{"formula": "Bi(SO₄)F", "sg": "No. 12", "xc": "DFT-r2SCAN", "conduction-band density-of-states effective mass [m_0]": 1.3, "effective DOS Nc (T = 300 K) [cm⁻³]": 3.8e+19, "energy separation to the next conduction band [eV]": 0.48, "hole effective mass mh* [m_0]": 1.9, "m*_DOS,h [m_0]": 5.4, "Nv at room temperature [cm⁻³]": 3.2e+20}
{"formula": "WMo₃Te₂Se₆", "sg": "No. 187", "xc": "r2SCAN+rVV10", "W-site Vzz [×10²¹ V/m²]": -11.2, "ηQ(W)": 0.00, "Te-site Vzz [×10²¹ V/m²]": -14.3, "ηQ(Te)": 0.00}
{"formula": "Ca₂BiO₂(AsO₄)", "sg": "No. 36", "case": "tin atom occupying a bismuth lattice site, growth conditions giving the lowest defect formation energy", "xc": "r2SCAN with HSE06 band edges", "formation energy at the VBM for charge state +1 [eV]": -0.49, "formation energy at the VBM for charge state 0 [eV]": 1.54, "formation energy at the VBM for charge state -1 [eV]": 3.93}
{"formula": "Ir2CuGa", "sg": "Fm-3m", "case": "on the lattice of Ir2CuAl", "xc": "DFT-PBEsol", "density of states within about 0.2 eV of the Fermi energy [states/eV per atom]": 0.987, "mean magnitude of the group velocity on the Fermi surface [10⁵ m/s]": 3.755}
{"formula": "Mg₄CdSe₅", "sg": "No. 156", "case": "silver atom occupying a cadmium lattice site", "xc": "the study of a defect (r2SCAN+rVV10, along one configuration coordinate)", "defect emission linewidth (FWHM) at room temperature [eV]": 0.32, "Huang-Rhys factor of the defect": 9.8}
{"formula": "Ca₂Cu₅Al₂", "sg": "No. 123", "xc": "optPBE-vdW", "softest optical mode frequency at q = 0 (negative if unstable) [cm^-1]": -66.32}
{"formula": "Sc₂In₂AlN₅", "sg": "No. 12", "xc": "PET-OMat-S (machine-learned potential)", "Hill-averaged shear modulus GH [GPa]": 110.6, "Young's modulus (Voigt–Reuss–Hill average) [GPa]": 274.4, "Poisson's ratio from the Hill-averaged bulk and shear moduli": 0.241, "longitudinal acoustic velocity (polycrystalline average) [km/s]": 7.358, "polycrystalline transverse sound velocity [km/s]": 4.299, "Debye temperature from elastic constants [K]": 627.7}
{"formula": "antiperovskite La3InN", "sg": "Pm-3m", "case": "+4.5% biaxial strain in the (001) plane", "xc": "PET-OMat-S (machine-learned potential)", "elastic strain energy [meV atom⁻¹]": 41.61, "direction-averaged in-plane stress σip (positive for tension) [GPa]": 5.128}
{"formula": "CaNi₄Zn", "sg": "No. 187", "xc": "DFT-r2SCAN", "color coordinate L*": 83, "a*": 0.00, "b* value": 7, "C* (CIELAB color)": 7}
{"formula": "Sc₆Bi₅Te", "sg": "No. 12", "case": "(010) facet, Sc₂BiTe termination above Sc₂Bi₂", "xc": "r2SCAN+rVV10", "work function [eV]": 3.6}
{"formula": "Y4Rh2IrCu", "sg": "P4/mmm", "xc": "DFT-r2SCAN", "electronic density of states at the Fermi level N(EF) [per eV per atom]": 0.52}
{"formula": "NaPb2InI6", "sg": "R3", "xc": "r2SCAN+rVV10", "theoretical Eg (direct) [eV]": 2.21, "theoretical band gap in the presence of spin-orbit coupling [eV]": 1.03}